Calculated properties

We ran r²SCAN+rVV10 on Cs3PbHg2Cl9 (space group P-3m1, No. 164) and found that its field gradient's asymmetry (Pb) is 0.00.
When ordered K0.5Li0.5BeAs (space group P-3m1, No. 164) is calculated with r2SCAN, the field gradient's asymmetry (Be) is 0.00, the quadrupole coupling size (Be) is 1.18 MHz, the highest NQR line (Be) is 0.589 MHz, the field gradient Vzz (As) is 3.96 ×10²¹ V/m², the field gradient's asymmetry (As) is 0.00 and the quadrupole coupling size (As) is 29.8 MHz.
When NbMoIr2 (space group P4/mmm, No. 123) is calculated with r2SCAN, the field gradient's asymmetry (Mo) is 0.00.
We ran r2SCAN on Sc4Ag2ZnIn (space group R-3m, No. 166) and found that its field gradient's asymmetry (In) is 0.00, its quadrupole coupling size (In) is 13.1 MHz and its highest NQR line (In) is 2.18 MHz.
We ran r2SCAN on luzonite Ga0.75Al0.25As (space group P-43m, No. 215) and found that its field gradient's asymmetry (As) is 0.00, its quadrupole coupling size (As) is 37.1 MHz and its highest NQR line (As) is 18.6 MHz.
We ran r2SCAN on NiRh4Ir4 (space group I4/mmm) and found that its field gradient's asymmetry (Ni) is 0.00, its field gradient Vzz (Rh) is 1.64 ×10²¹ V/m² and its field gradient's asymmetry (Rh) is 0.37.
We ran r2SCAN on HfPt2Ag (space group P4/mmm, No. 123) and found that its field gradient's asymmetry (Hf) is 0.00, its field gradient Vzz (Ag) is 9.60 ×10²¹ V/m² and its field gradient's asymmetry (Ag) is 0.00.
When La2IrSi3 (space group P6/mmm) is calculated with r2SCAN, the field gradient's asymmetry (Si) is 1.
When Bi2Sn3Te2S4 (space group R-3m) is calculated with r²SCAN+rVV10, the field gradient's asymmetry (Bi) is 0.00, the field gradient Vzz (Te) is 2.66 ×10²¹ V/m² and the field gradient's asymmetry (Te) is 0.00.
When Sr2CaPdPt6B2 (space group R-3m) is calculated with r2SCAN, the field gradient's asymmetry (B) is 0.00.
When MoNi2Ir (space group I-4m2, No. 119) is calculated with r2SCAN, the field gradient's asymmetry (Mo) is 0.00.
We ran r2SCAN on luzonite-type In0.25Ga0.75P and found that its field gradient's asymmetry (P) is 0.00.
When HfIr6Ga5 (space group Immm, No. 71) is calculated with r2SCAN, the field gradient's asymmetry (Hf) is 0.48.
We ran r2SCAN on BaCa2Ag (space group P4/mmm, No. 123) and found that its field gradient's asymmetry (Ag) is 0.00.
We ran r2SCAN on Mn2Ir5SiB2 (space group P4/mbm, No. 127) and found that its field gradient's asymmetry (B) is 0.80.
When Ta2PtC (space group R-3m, No. 166) is calculated with r2SCAN, the field gradient's asymmetry (Ta) is 0.00, the field gradient Vzz (C) is 0.19 ×10²¹ V/m² and the field gradient's asymmetry (C) is 0.00.
We ran r2SCAN on NbNiAuZn (space group P4mm, No. 99) and found that its field gradient's asymmetry (Nb) is 0.00, its field gradient Vzz (Ni) is 0.38 ×10²¹ V/m² and its field gradient's asymmetry (Ni) is 0.00.
When Cs4BaCa3F12 (space group Im-3m) is calculated with r2SCAN, the field gradient's asymmetry (Ca) is 0.00, the quadrupole coupling size (Ca) is 3.36 MHz and the highest NQR line (Ca) is 0.721 MHz.
When Sc2Mg2Ni (space group I4/mmm, No. 139) is calculated with r2SCAN, the field gradient's asymmetry (Ni) is 0.00, the quadrupole coupling size (Ni) is 2.15 MHz and the highest NQR line (Ni) is 1.07 MHz.
We ran r2SCAN on ScMgAl (space group P63/mmc, No. 194) and found that its field gradient's asymmetry (Al) is 0.00, its quadrupole coupling size (Al) is 1.57 MHz and its highest NQR line (Al) is 0.471 MHz.
We ran r2SCAN on CeRu4As12 (space group Im-3, No. 204) and found that its field gradient's asymmetry (As) is 0.41, its quadrupole coupling size (As) is 109 MHz and its highest NQR line (As) is 55.8 MHz.
We ran r2SCAN on Ba6AgAu (space group R-3, No. 148) and found that its field gradient's asymmetry (Ba) is 0.17 and its field gradient's asymmetry (Ag) is 0.00.
We ran r2SCAN on TlHgO(PO4) (space group C2/c, No. 15) and found that its field gradient's asymmetry (Tl) is 0.34, its field gradient Vzz (P) is 1.56 ×10²¹ V/m² and its field gradient's asymmetry (P) is 0.17.
We ran r2SCAN on CoMn2Te4 (space group Fd-3m, No. 227) and found that its field gradient's asymmetry (Te) is 0.00.
When HfIrPtZn (space group I-4m2, No. 119) is calculated with r2SCAN, the field gradient's asymmetry (Hf) is 0.00, the field gradient Vzz (Zn) is -0.71 ×10²¹ V/m² and the field gradient's asymmetry (Zn) is 0.00.